DFT results

Hg$_{10}$GeTcSe$_4$S$_8$ [Pc]
functional: r²SCAN+rVV10
total moment μ$_{tot}$: 0.00 μB per formula unit

In$_7$YN$_8$ [P3m1]
functional: r²SCAN+rVV10
total moment μ$_{tot}$: 0.00 μB per formula unit

Ir$_3$RhB [P3m1]
functional: r2SCAN
total moment μ$_{tot}$: 0.00 μB per formula unit

BiBa$_4$Br$_5$ [P2/m]
functional: r²SCAN+rVV10
total moment μ$_{tot}$: 0.00 μB per formula unit

SrZnVO4 [I4mm]
functional: PBEsol
remark: another spin order may be lower
total moment μ$_{tot}$: 0.70 μB per formula unit

Ru$_2$PbO$_6$ [P-31m]
functional: HSE06
total moment μ$_{tot}$: 0.00 μB per formula unit

Mn2ZnAs2 [P-3m1]
functional: vdW-DF2
remark: it relaxed far from the starting structure; in its own antiferromagnetic order
total moment μ$_{tot}$: 0.00 μB per formula unit

NbCrSr$_2$O$_6$ [C2/m]
functional: r²SCAN+rVV10
remark: not the ground state
total moment μ$_{tot}$: 3.0 μB per formula unit

PtGe3 [Pm-3m]
functional: r2SCAN
total moment μ$_{tot}$: 0.00 μB per formula unit

CdZn2Se3 [Imm2]
functional: r²SCAN+rVV10
total moment μ$_{tot}$: 0.00 μB per formula unit

CoFe8Pt3 [P2/m]
functional: PBEsol
remark: another spin order may be lower
total moment μ$_{tot}$: 23.22 μB per formula unit

HfNb5CrN7 [I4mm]
functional: PBEsol
remark: another spin order may be lower
total moment μ$_{tot}$: 1.96 μB per formula unit